Calculated properties

Calculations on Ba2ScGaO5 (Imma) with DFT-HSE06 yield a calculated minimum direct band gap of 4.42 eV and a calculated band gap in the presence of spin-orbit coupling of 4.42 eV.
Calculations on Ba3Ge2N2 (P21/m) with DFT-r2SCAN yield an electron–phonon coupling constant λ of 0.23, a proportion of the total e-ph coupling strength λ carried by the three lowest-lying branches of 7 %, a superconducting T_c of 0.00 K, an anisotropic superconducting transition temperature of 0.00 K, an electronic specific heat coefficient γ including electron-phonon enhancement of 3.9 mJ/(K² mol of formula units) and a density of states at the Fermi level for both spins of 0.19 per eV per atom.